Simulation summary

When Zr4AgAu3 (P4mm, #99) is calculated with r2SCAN, the mean Bader basin volume (Zr) is 17.5 Å³, the mean Bader basin volume (Ag) is 20.0 Å³ and the mean Bader basin volume (Au) is 23.1 Å³. When NaNiIO6 (P312, #149) is calculated with r2SCAN, the mean Bader basin volume (Na) is 8.6 Å³, the mean Bader basin volume (Ni) is 6.6 Å³, the mean Bader basin volume (I) is 8.6 Å³ and the mean Bader basin volume (O) is 14.3 Å³. We ran r2SCAN on CaAg2Zn10 (Fmmm, #69) and found that its mean Bader basin volume (Ca) is 14.0 Å³, its mean Bader basin volume (Ag) is 18.7 Å³ and its mean Bader basin volume (Zn) is 15.9 Å³. When Hf3Te4S2 (P3m1, #156) is calculated with r2SCAN+rVV10, the mean Bader basin volume (Hf) is 13.9 Å³, the mean Bader basin volume (Te) is 37.5 Å³ and the mean Bader basin volume (S) is 29.6 Å³. When Hf4Rh3Cu (I4/mmm) is calculated with r2SCAN, the mean Bader basin volume (Hf) is 13.7 Å³, the mean Bader basin volume (Rh) is 22.0 Å³ and the mean Bader basin volume (Cu) is 16.2 Å³. We ran r2SCAN on Sc2TiCu (P4/mmm, #123) and found that its mean Bader basin volume (Sc) is 13.3 Å³, its mean Bader basin volume (Ti) is 26.4 Å³ and its mean Bader basin volume (Cu) is 23.6 Å³. We ran r2SCAN on Pt7Ag4 (C2/m, #12) and found that its mean Bader basin volume (Pt) is 16.5 Å³ and its mean Bader basin volume (Ag) is 14.8 Å³. We ran r2SCAN+rVV10 on La6AlSb2 (P-62m, #189) and found that its mean Bader basin volume (La) is 29.8 Å³, its mean Bader basin volume (Al) is 35.4 Å³ and its mean Bader basin volume (Sb) is 43.1 Å³. When La2ScSb3 (C2/m, #12) is calculated with r2SCAN+rVV10, the mean Bader basin volume (La) is 23.9 Å³, the mean Bader basin volume (Sc) is 13.2 Å³ and the mean Bader basin volume (Sb) is 42.7 Å³. When Ca3AgO4 (Pm-3m, #221) is calculated with r2SCAN, the mean Bader basin volume (Ag) is 16.1 Å³, the mean Bader basin volume (Ca) is 11.3 Å³ and the mean Bader basin volume (O) is 14.2 Å³. We ran r2SCAN+U+rVV10 on K3MnCl6 (P21/c) and found that its mean Bader basin volume (K) is 21.0 Å³, its mean Bader basin volume (Mn) is 9.5 Å³ and its mean Bader basin volume (Cl) is 33.3 Å³. We ran r2SCAN on Ba5P (P4/mmm, #123) and found that its mean Bader basin volume (Ba) is 55.3 Å³ and its mean Bader basin volume (P) is 40.7 Å³.